DFT results

## InAl3O6 (Cm)
SevenNet-0 (machine-learned potential) results
unit-cell volume: 217.5 Å³
number of atoms in the cell: 20
volume per atom: 10.87 Å³

## MgThTe3 (Cmcm)
r²SCAN+rVV10 results
unit-cell volume: 606.2 Å³
number of atoms in the cell: 20

## TiYO (P4/nmm, tetragonal)
MACE-MPA-0 (machine-learned potential) results
unit-cell volume (6 atoms): 94.33 Å³

## Zn₄SeSTe₂ (I4̄, tetragonal)
DFT (PBEsol) results
unit-cell volume: 386.5 Å³
number of formula units Z: 2

## Ir2HfIn (I4/mmm)
r2SCAN meta-GGA results
unit-cell volume (Z = 2): 134.8 Å³

## GaCrTi₃Ge₃ (P3̄1m, trigonal)
r2SCAN meta-GGA results
unit-cell volume: 247.4 Å³
number of formula units Z: 2
volume per atom: 15.46 Å³

## CaZn2AlSi (Imm2)
PET-OMat-S (machine-learned potential) results
unit-cell volume (Z = 2): 187.2 Å³

## Ti₂Ge (P6₃/mmc, hexagonal)
r2SCAN meta-GGA results
unit-cell volume (Z = 2): 93.72 Å³

## Cu₃Pt (I4₁32, cubic)
r2SCAN meta-GGA results
unit-cell volume (32 atoms): 404.2 Å³

## Co₂Mo (Cmcm, orthorhombic)
MACE-MPA-0 (machine-learned potential) results
unit-cell volume (12 atoms): 145.0 Å³

## In₂BPSb₂ (P3m1, trigonal)
DFT (PBE) results
unit-cell volume: 161.0 Å³
number of atoms in the cell: 6

## Cs2TiS3 (Cmcm)
DFT (PBEsol) results
unit-cell volume (24 atoms): 719.5 Å³